Computed values

Formula & Symmetry & System & Theory & Result \\
\hline
C$_{11}$H$_{14}$N$_2$O$_5$ & P2$_1$ & - & r²SCAN+rVV10 & C 2p orbital occupancy per atom 2.5; C 2p-band center vs. VBM (occupied states) -5.07 eV; H 1s orbital occupancy per atom 0.6; H 1s-band center vs. VBM (occupied states) -5.07 eV; O 2p orbital occupancy per atom 4.6; O 2p-band center vs. VBM (occupied states) -3.27 eV \\
GaCr$_3$TiSe$_8$ & R3m & at 300 kelvin & DFT-r2SCAN & median mean free path of heat carriers 130 nm; median velocity of the phonons responsible for heat conduction 2.4 km s⁻¹; median τ$_{ph}$ (heat carriers) 45 ps \\